Simulation summary

Within DFT-r2SCAN, AlB2-type hafnium diboride is found to have an electronic DOS in a window of about ±0.2 eV centered on the Fermi energy of 0.097 states/eV per atom.
Within DFT-r2SCAN, TaO2I in Cmcm is found to have a crystallographic density Dx of 7.15 g/cm3, an energy above the convex hull of competing phases of -18 meV atom⁻¹ and an atomisation energy per atom of 6.07 eV atom⁻¹.
Li5NdB16O28 in P1 was studied in DFT-r2SCAN, where its mean linear thermal expansion coefficient at 300 K within the full quasi-harmonic approximation (r2SCAN) equals 4.7 ppm/°C and its percentage of the positive CTE contribution offset by negative-Grüneisen modes at 300 K (r2SCAN) equals 18 %.
rutile tin dioxide in P42/mnm (initial symmetry Pnnm) was studied in BLYP, where its ΔE relative to the rutile structure equals 0.000 meV atom⁻¹.
Within DFT-r2SCAN, Ca2GaON in P4/nmm is found to have a crystallographic density Dx of 3.99 g/cm3, an energy above the convex hull of competing phases of 12 meV atom⁻¹, an atomisation energy per atom of 4.72 eV atom⁻¹ and a DOS at the Fermi level of 0.08 per eV per atom.
Mg2TiO4 in Imma was studied in DFT-r2SCAN, where its r2SCAN-calculated ε_inf equals 3.56.
Within DFT-PBE, LaIrGe (lanthanum iridium germanide) in P63/mmc is found to have a formation enthalpy of -0.81 eV atom⁻¹.
Within r²SCAN+rVV10, VSeCl in P-3m1 (remark: the magnetic order is undecided) is found to have a largest local moment of 1.83 μ_B, a magnetization of 0.00 T and an energetic preference for ferromagnetism over the lowest-lying alternative ordering of 0.0 meV per magnetic atom.